Simulation summary

TlMnTe2 (space group R-3m), double counting: fixed, kelvin: 600
functional: PBEsol+DMFT at 600 K with a fixed double counting
magnetic-ion character at the poorer band edge in DMFT, set to 0 if gapless or if a wide band determines the gap: 0.0 %

Cs7Fe4As4Br5 (space group P4/mmm), double counting: following, kelvin: 600
functional: PBEsol+DMFT at 600 K
magnetic-ion character at the poorer band edge in DMFT, set to 0 if gapless or if a wide band determines the gap: 0.0 %

Mg2AlCr3O8 (space group #166), double counting: following, kelvin: 1200
functional: PBEsol+DMFT at 1200 K
magnetic-ion character at the poorer band edge in DMFT, set to 0 if gapless or if a wide band determines the gap: 81 %

CoTeI (space group #59)
functional: PBEsol+DMFT at 600 K
magnetic-ion character at the poorer band edge in DMFT, set to 0 if gapless or if a wide band determines the gap: 0.0 %